{"formula": "spinel Co2CuSe4", "xc": "r2SCAN", "Cu 3d contribution to N(EF) in states per eV per Cu atom": 0.31, "Co 3d contribution to N(EF) in states per eV per Co atom": 0.54, "Se 4p contribution to N(EF) in states per eV per Se atom": 0.46}
{"formula": "Ga2RhRu", "sg": "Fm-3m", "xc": "r2SCAN", "Ru 4d contribution to N(EF) in states per eV per Ru atom": 0.49, "Rh 4d contribution to N(EF) in states per eV per Rh atom": 0.24, "Ga 4s contribution to N(EF) in states per eV per Ga atom": 0.018, "Ga 4p contribution to N(EF) in states per eV per Ga atom": 0.095}